Pd8Ag2Bi (C2/m, No. 12) by r²SCAN → interband ε2 (3 eV) 11, interband ε2 (5 eV) 5.6
Zr3RhIr2Zn3 (P-62m, No. 189) by r²SCAN → interband ε2 (0.5 eV) 99, interband ε2 (0.75 eV) 40, interband ε2 (1 eV) 38, interband ε2 (1.25 eV) 25, interband ε2 (1.5 eV) 20, interband ε2 (2 eV) 16
Mg3Pt12In (P4/mmm) by r²SCAN → interband ε2 (3 eV) 12, interband ε2 (5 eV) 5.9
SmPtGe (Pnma, No. 62) by r²SCAN → interband ε2 (0.5 eV) 32, interband ε2 (0.75 eV) 25, interband ε2 (1 eV) 20, interband ε2 (1.25 eV) 19, interband ε2 (1.5 eV) 18, interband ε2 (2 eV) 14
YMgAu4Ga2 (R-3m) by r²SCAN → interband ε2 (0.5 eV) 102, interband ε2 (0.75 eV) 72, interband ε2 (1 eV) 53, interband ε2 (1.25 eV) 35, interband ε2 (1.5 eV) 21, interband ε2 (2 eV) 11
Zr5S4 (I4/m, No. 87) by r²SCAN → interband ε2 (3 eV) 8.8, interband ε2 (5 eV) 6.1
Th2U2N7 (Fd-3m, No. 227) by r²SCAN → interband ε2 (0.5 eV) 24, interband ε2 (0.75 eV) 16, interband ε2 (1 eV) 4.3, interband ε2 (1.25 eV) 2.7, interband ε2 (1.5 eV) 1.7, interband ε2 (2 eV) 1.7
WRuP (Pnma, No. 62) by r²SCAN → interband ε2 (0.5 eV) 43, interband ε2 (0.75 eV) 27, interband ε2 (1 eV) 23, interband ε2 (1.25 eV) 27, interband ε2 (1.5 eV) 36, interband ε2 (2 eV) 27